DFT results

Crystal, Symmetry, System, Theory, Remark, ΔHf [eV per atom]
Ba3NiO9Sb2, "P63mc, No. 186", -, "r²SCAN+rVV10, corrected for spin-orbit coupling", -, -2.33
Ca3Ag3Au, R-3, -, r²SCAN, -, -0.41
YIrSn, Pnma, -, r²SCAN, -, -0.91
Mg2InSn3, Cmmm, -, r²SCAN, -, 0.00
Ag4CdSr, "Cmmm, No. 65", -, r²SCAN, -, -0.21
Ba2Pt2Zn, "Fdd2, No. 43", -, r²SCAN, -, -0.76
La2O5Re, "P4/m, No. 83", ISPIN = 1, r²SCAN, -, -3.00
CPbSi8, "R3m, No. 160", -, SCAN, doubtful: it includes the strain energy of another functional's geometry, 0.36
Ni2RuSi4V2, "P3m1, No. 156", -, LDA, -, -0.19
GaIn2Sr, "Amm2, No. 38", -, r²SCAN, -, -0.41
Cd2Nb2O7, "Fd-3m, No. 227", -, r²SCAN, -, -2.35
C18H19Cl2FeN6O3S2, "Cc, No. 9", -, rVV10, "doubtful: the run may have ended in a false, metastable or unconverged electronic or spin state", -0.21
GeNi3PdSi3, "R3, No. 146", -, RPA@r²SCAN, -, -0.20
MnRuV2, "P4/mmm, No. 123", -, r²SCAN, -, -0.27
Ni5GaAs, P4/mmm, -, LDA, doubtful: it includes the strain energy of another functional's geometry, -0.32
GaS2, P-1, -, r²SCAN+rVV10, -, -0.56
Ag3Ba4LiPd4Zn4, "R3m, No. 160", -, HSE06, -, -0.47
Na6LiCd, C2/m, -, r²SCAN, -, -0.01
Ti3TaC2, R-3m, -, LDA, -, -0.70
chalcopyrite CuAlS2, I-42d, -, revPBE, -, -0.77
Cl3GeH4N, "R3, No. 146", -, rev-vdW-DF2, -, -0.75
Al2B2EuO7, "R32, No. 155", -, r²SCAN, -, -3.04
Au2Bi2O2SSe, "Imma, No. 74", -, SevenNet-l3i5 (machine-learned potential), -, -0.62
Re9W3Zr4, "Pm-3m, No. 221", -, r²SCAN, -, -0.17